AuNZr₃ [No. 221] by HSE06 => volume of the conventional unit cell 87.11 Å³, number of atoms in the cell 5
O₈P₃Rb [No. 1] by r2SCAN => volume of the conventional unit cell (Z = 1) 224.8 Å³
Cd₂HgS₄Sn [No. 25] by PBEsol+D3(BJ)+U => volume of the conventional unit cell 209.0 Å³, number of atoms in the cell 8, volume per atom 26.12 Å³
B₂GaN₃ [No. 156] by r2SCAN => volume of the conventional unit cell (6 atoms) 45.84 Å³
LiNaRb₂S₂ [No. 115] by r2SCAN-L => volume of the conventional unit cell (6 atoms) 152.6 Å³
Cu₂NbO₆Ta [No. 146] by RPBE => volume of the conventional unit cell (hexagonal axes) 348.9 Å³, number of atoms in the cell 30, volume per atom 11.63 Å³
hafnium(IV) silicate (HfSiO₄) [No. 115] by PBE => volume of the conventional unit cell 62.52 Å³, number of atoms in the cell 6
Al₈Zn₅ [No. 87] by r2SCAN => volume of the conventional unit cell 403.5 Å³, number of formula units Z 2
BeCrRu₂ [No. 225] by r2SCAN => volume of the conventional unit cell 188.0 Å³, number of atoms in the cell 16
Ba₃Br₅SbSr [No. 44] by PET-OMat-S+D3(BJ) (machine-learned potential) => volume of the conventional unit cell 798.1 Å³, number of atoms in the cell 20
K2InGaH4 [Amm2] by r2SCAN => volume of the conventional unit cell 317.6 Å³, number of atoms in the cell 16
antifluorite dipotassium telluride by PBE => volume of the conventional unit cell (Z = 4) 559.2 Å³